Calculated properties

At the r²SCAN level, BaSrMgF6 [P-31c, #163] shows an average Bader volume of Ba of 26.6 Å3, an average Bader volume of Sr of 17.5 Å3, an average Bader volume of Mg of 4.5 Å3 and an average Bader volume of F of 17.9 Å3.
According to r2SCAN+U+rVV10 shifted to the HSE06 gap, Na6VBr8 [Fm-3m, #225] has a long-wavelength refractive index of 1.70, a high-frequency relative permittivity of 2.88, a refractive index at 589 nm of 1.72, an Abbe number of 39, an optical absorption edge at 1 μm⁻¹ (direct transitions only) of 6.00 eV and a theoretical optical absorption onset relative to E_g of 1.87 eV.
According to r2SCAN with HSE06 band edges, substitutional phosphorus on the sulfur site in Th2S5 [Pbcn, #60] (Wyckoff position 8d at (0.1, 0.4, 0.15)) has a zero-phonon line for electron capture in charge state 0 of 2.21 eV, a reorganization energy for electron capture by the q = 0 defect of 0.46 eV, an average phonon energy ⟨ħω⟩ for electron trapping at a defect of charge 0 of 22 meV, a lower limit of the Huang-Rhys parameter for electron capture at q = 0 of 21.2, a classical electron capture barrier for charge state 0 of 1.65 eV and an emission peak energy for radiative electron capture in charge state 0 of 1.75 eV.
At the HSE06 level, Tl2CuVCl6 [P-3m1] shows a theoretical energy band gap of 1.68 eV.
At the BEEF-vdW level, MnB4 [P21/c] shows a net spin moment of 0.00 Bohr magnetons per atom.
According to HSE06 + spin-orbit coupling, negative charge carriers (e⁻) in Ba3In4O9 [R32, #155] has a maximum power factor divided by relaxation time at room temperature of 2.2 ×10¹⁰ W/(m K² s), a maximum power factor divided by relaxation time at 600 K of 6.0 ×10¹⁰ W/(m K² s) and a maximum power factor divided by relaxation time at 900 K of 11 ×10¹⁰ W/(m K² s).
At the r2SCAN+U level, Sr7Mn4O15 [P21/c, #14] shows a single-crystal elastic constant C11 of 238 GPa, a single-crystal elastic constant C12 of 72.3 GPa, a single-crystal elastic constant C13 of 79.4 GPa, a single-crystal elastic constant C22 of 200 GPa, a single-crystal elastic constant C23 of 63.3 GPa and a single-crystal elastic constant C33 of 202 GPa.
At the r2SCAN+rVV10 level, P2/c YTaO4(010) on Pnnm InS(100) shows a separation work of 0.302 J/m2, a d_min (film–substrate) of 2.18 Å and an interfacial dipole energy of -1.64 eV.